First-principles data

| crystal | space group | system | functional | remark | result |
|---|---|---|---|---|---|
| GdAu | #63 | - | r2SCAN | - | shear modulus 23.6 GPa; tensile modulus 64.9 GPa; Poisson ratio 0.37; density 12 g/cm3; incompressibility K 84.3 GPa; universal anisotropy index A^U 2.6 |
| In₃P₂As | #1 | S at the P position (site 1 of 3), sublattice concentration 1/12 | optB88-vdW | - | theoretical energy gap between occupied and unoccupied states 0.000 eV |
| tilasite (CaMg(AsO₄)F) | - | N at the O position, on the 8f position with (x, y, z) = (0.11, 0.22, 0.62) | r2SCAN with HSE06 band edges | - | trap level Et − Ev (+/0) 1.65 eV; donor ionization energy (+/0) 4.66 eV; acceptor ionization energy (0/-) 2.91 eV; trap depth Ec − Et (0/-) 3.41 eV |
| Mg₃ZnGa₄ | #12 | - | r2SCAN | - | optical reflectivity R at 450 nm 78 %; optical reflectivity R at 550 nm 76 %; optical reflectivity R at 633 nm 73 %; optical reflectivity R at 650 nm 73 % |
| Ca₂MgCdAs₂Te | #160 | - | r2SCAN+rVV10 | - | shear modulus 35 GPa; tensile modulus 85 GPa |
| AgCuMnCl₆ | #15 | - | r2SCAN+U | - | saturation magnetization 0.29 T; spin polarization at the Fermi level 100 % |
| LiNa₂AgI₄ | #121 | - | PBEsol | - | vt (polycrystal) 0.747 km s⁻¹; ΘD (elastic) 75.40 K |
| Rh₂CrAl | #123 | - | r2SCAN | - | Bader partial charge averaged over Rh sites -1.44 e; Bader partial charge averaged over Cr sites 0.93 e; Bader partial charge averaged over Al sites 1.96 e |
| I-42d CuBS2(101) on Pbca HfO2(010) | - | - | r2SCAN+rVV10 with HSE06 band edges | - | band offset VBM(CuBS₂) − VBM(HfO₂) 3.06 eV; band offset CBM(CuBS₂) − CBM(HfO₂) -0.213 eV |
| Ca₂GaAlO₅ | #46 | hole-type charge carriers | r2SCAN + spin-orbit coupling | - | thermoelectric power at 300 K and a carrier density of 1e+18 cm⁻³ 593 uV/K; thermoelectric power at 300 K and a carrier density of 1e+19 cm⁻³ 394 uV/K; thermoelectric power at 300 K and a carrier density of 1e+20 cm⁻³ 197 uV/K; thermoelectric power at 300 K and a carrier density of 1e+21 cm⁻³ 40 uV/K |
| Ti4GaAl3 | Pmmm | - | r2SCAN | - | single-crystal elastic constant C44 121 GPa; single-crystal elastic constant C55 82.7 GPa; single-crystal elastic constant C66 123 GPa |
| CsMn(CN)₃ | #225 | evaluated at temperature T = 600 K | r2SCAN | - | 50% thermal conductivity accumulation frequency at 100 nm grain size 120 cm-1 |
| Hg₂ZnSeTe₂ (010) surface | #8 | 4.4 Å thick layer | HSE06 | - | CBM depth below vacuum 3.44 eV |
| KBaPO₄ (potassium barium phosphate) | #62 | - | HSE06 | - | ε_inf 2.68; n 1.64; linear birefringence 0.007; below-bandgap Fresnel reflectance 0.058; electronic polarizability 9.35 Å³ per formula unit |
| C8H14O6 | P21 | - | r2SCAN+rVV10 shifted to the HSE06 gap | - | n(0) 1.58; ε_inf 2.50; index of refraction at 589 nm 1.59; Δn (long-wavelength limit) 0.008; birefringence (λ = 589 nm) 0.009; νd 79 |
| film of Zr₅Si₃(10-10) on FeCo(110) | - | - | r2SCAN+rVV10 | - | work of separation 4.19 J/m2; shortest nearest-neighbour distance across the interface 2.42 Å; work function difference (Zr₅Si₃ minus FeCo) -0.59 eV |
| Rb3NbTe2Se2 | Fmm2 | - | r2SCAN+rVV10 | - | effective mass of holes in the b direction 0.65 m_e; m*h,∥c 1.1 m_e; a-axis hole effective mass 3.2 m_e |
| Na4SrAs2 | R-3m | - | r2SCAN+rVV10 | - | convex hull distance ΔE_hull 38 meV/atom; cohesive energy Ec 2.53 eV/atom; density 3.12 g/cm3 |
| amorphous Hf-Sr-Al-O (cation ratio Hf:Sr:Al = 73:22:5) | - | - | r2SCAN+rVV10 | a learned potential made the glass | density 7.837 g/cm3; tensile modulus 107.501 GPa; mean cationic coordination number ⟨CN⟩ 6.236; bond length (mean) 2.206 Å; ΔEf -3.637 eV/atom |
| SrGe₂O₅ (011) surface | #15 | O termination above O, O and SrO | r2SCAN | - | outward relaxation of surface O atoms relative to the slab center -0.12 Å |
| TaNbPt₂ | #65 | - | r2SCAN | - | room-temperature resistivity 10.0 micro-ohm cm |
| CaMgZnAl | #216 | - | LAK | - | volume per atom 21.4 Å³ per atom |
| MnAg3Au6 | P-1 | - | r2SCAN | - | DOS(EF) 0.28 per eV per atom |
| SrLaAl₃O₇ | #35 | gap: G0W0 | MPB, on r2SCAN with the gap of G₀W₀@r2SCAN | - | lower wavelength bound of a waveguide's anomalous-dispersion regime 586 nm |